Simulation summary

TiPd5Si (space group #123)
functional: PBEsol+DMFT
γ: 8.967 mJ/(mol K²)

NbMo2Se2Te4 (space group #156)
functional: PBEsol+DMFT
γ: 10.746 mJ/(mol K²)

FeIr (space group #8)
functional: DFT-r2SCAN
distance to the convex hull: 109 meV atom⁻¹
cohesive energy Ec: 5.99 eV atom⁻¹
density of states at the Fermi level: 0.72 per eV per atom
γ_bare: 3.40 mJ/(mol K²)
crystallographic density Dx: 15.52 g/cm^3
formation energy with SOC: -0.091 eV atom⁻¹

Ca2PtCuAl4 (space group Amm2)
functional: DFT-r2SCAN
distance to the convex hull: 3 meV atom⁻¹
cohesive energy Ec: 4.16 eV atom⁻¹
density of states at the Fermi level: 0.39 per eV per atom
γ_bare: 7.44 mJ/(mol K²)
crystallographic density Dx: 4.75 g/cm^3
formation energy with SOC: -0.642 eV atom⁻¹

Gd5O4(SeO3)2Br3 (space group #12)
functional: DFT-r2SCAN
vibrational entropy S_vib at T = 50 K: 70 J/(mol K)
vibrational entropy S_vib at T = 100 K: 194 J/(mol K)
vibrational entropy S_vib at T = 200 K: 400 J/(mol K)
vibrational entropy S_vib at T = 298 K: 554 J/(mol K)
vibrational entropy S_vib at T = 600 K: 868 J/(mol K)
vibrational entropy S_vib at T = 1000 K: 1114 J/(mol K)

Y5FeAg2 (space group Pbam)
functional: DFT-r2SCAN
distance to the convex hull: 101 meV atom⁻¹
cohesive energy Ec: 3.94 eV atom⁻¹
density of states at the Fermi level: 0.83 per eV per atom
γ_bare: 15.68 mJ/(mol K²)
crystallographic density Dx: 5.83 g/cm^3

Sc4Mg3In (space group #139)
functional: DFT-r2SCAN
distance to the convex hull: 4 meV atom⁻¹
cohesive energy Ec: 3.16 eV atom⁻¹
density of states at the Fermi level: 0.69 per eV per atom
γ_bare: 12.96 mJ/(mol K²)
crystallographic density Dx: 3.35 g/cm^3

Mg2RuZn (space group #44)
functional: PBEsol+DMFT
γ: 5.068 mJ/(mol K²)

Rb2ThPuTe4 (space group #10)
functional: r²SCAN+rVV10
distance to the convex hull: 8 meV atom⁻¹
cohesive energy Ec: 4.17 eV atom⁻¹
density of states at the Fermi level: 0.53 per eV per atom
γ_bare: 10.00 mJ/(mol K²)
crystallographic density Dx: 6.20 g/cm^3
formation energy with SOC: -1.421 eV atom⁻¹

La3Pd4Al7 (space group #12)
functional: DFT-r2SCAN
distance to the convex hull: 48 meV atom⁻¹
cohesive energy Ec: 4.59 eV atom⁻¹
density of states at the Fermi level: 0.45 per eV per atom
γ_bare: 14.8 mJ/(mol K²)
crystallographic density Dx: 6.17 g/cm^3

2H-AuAlO2 (space group #194)
functional: DFT-r2SCAN
lowest zone-center optical phonon frequency (negative if imaginary): 58.98 cm^-1
linear CTE α_avg (300 K): 6.684 ×10⁻⁶ K⁻¹
linear thermal expansion coefficient perpendicular to the c axis at 300 K: 7.728 ×10⁻⁶ K⁻¹
linear thermal expansion coefficient parallel to the c axis at 300 K: 4.596 ×10⁻⁶ K⁻¹
thermodynamic Grüneisen parameter γth at 300 K: 1.415
isobaric heat capacity Cp at T = 300 K: 73.96 J/(mol K)

Sc4NiC2Bi (space group #187)
functional: DFT-r2SCAN
distance to the convex hull: 112 meV atom⁻¹
cohesive energy Ec: 5.36 eV atom⁻¹
density of states at the Fermi level: 0.35 per eV per atom
γ_bare: 6.56 mJ/(mol K²)
crystallographic density Dx: 5.77 g/cm^3
formation energy with SOC: -0.563 eV atom⁻¹

WRu3Si2 (space group #123)
functional: DFT-r2SCAN
distance to the convex hull: 0.0 meV atom⁻¹
cohesive energy Ec: 6.50 eV atom⁻¹
density of states at the Fermi level: 0.35 per eV per atom
γ_bare: 4.92 mJ/(mol K²)
crystallographic density Dx: 11.5 g/cm^3
formation energy with SOC: -0.462 eV atom⁻¹

ScTi2Pd9 (space group #123)
functional: DFT-r2SCAN
distance to the convex hull: 0.0 meV atom⁻¹
cohesive energy Ec: 4.93 eV atom⁻¹
density of states at the Fermi level: 0.16 per eV per atom
γ_bare: 4.6 mJ/(mol K²)
crystallographic density Dx: 10.1 g/cm^3

CaPd6In6 (space group #71)
functional: DFT-r2SCAN
distance to the convex hull: 40 meV atom⁻¹
cohesive energy Ec: 3.75 eV atom⁻¹
density of states at the Fermi level: 0.59 per eV per atom
γ_bare: 17.9 mJ/(mol K²)
crystallographic density Dx: 9.14 g/cm^3

La2Ni2SnSiN2 (space group #99), SL with (m, n) = (1, 1)
functional: PBEsol+DMFT
γ: 9.752 mJ/(mol K²)

Ca3Zn4P2 (space group P-62m)
functional: DFT-r2SCAN
distance to the convex hull: 73 meV atom⁻¹
cohesive energy Ec: 2.83 eV atom⁻¹
density of states at the Fermi level: 0.15 per eV per atom
γ_bare: 3.24 mJ/(mol K²)
crystallographic density Dx: 4.25 g/cm^3

Tl2CuI2Cl2 (space group #139)
functional: r²SCAN+rVV10
distance to the convex hull: 7 meV atom⁻¹
cohesive energy Ec: 2.82 eV atom⁻¹
density of states at the Fermi level: 0.17 per eV per atom
γ_bare: 2.80 mJ/(mol K²)
crystallographic density Dx: 6.46 g/cm^3
formation energy with SOC: -0.713 eV atom⁻¹

HfSH2 (space group #160)
functional: PET-OMAD-S (machine-learned potential)
entropy at 298.15 K: 56.36 J/(mol K)

amorphous In-Ga-O (cation ratio In:Ga = 68:32)
functional: r²SCAN+rVV10
remark: a learned potential made the glass
S_vib at T = 300 K: 2.62 k_B per atom
zero-point energy per atom: 63.2 meV atom⁻¹

Pd6CuAu (space group #10)
functional: PBEsol+DMFT
γ: 34.000 mJ/(mol K²)

YHf2F11 (space group #72)
functional: DFT-r2SCAN
vibrational entropy S_vib at T = 50 K: 29 J/(mol K)
vibrational entropy S_vib at T = 100 K: 98 J/(mol K)
vibrational entropy S_vib at T = 200 K: 235 J/(mol K)
vibrational entropy S_vib at T = 298 K: 344 J/(mol K)
vibrational entropy S_vib at T = 600 K: 566 J/(mol K)
vibrational entropy S_vib at T = 1000 K: 739 J/(mol K)

Na2ThPuF8 (space group #119)
functional: DFT-r2SCAN
distance to the convex hull: 44 meV atom⁻¹
cohesive energy Ec: 5.30 eV atom⁻¹
density of states at the Fermi level: 0.06 per eV per atom
γ_bare: 1.8 mJ/(mol K²)
crystallographic density Dx: 6.27 g/cm^3
formation energy with SOC: -3.734 eV atom⁻¹

ZrTiPt10 (space group C2/m)
functional: PBEsol+DMFT
γ: 25.43 mJ/(mol K²)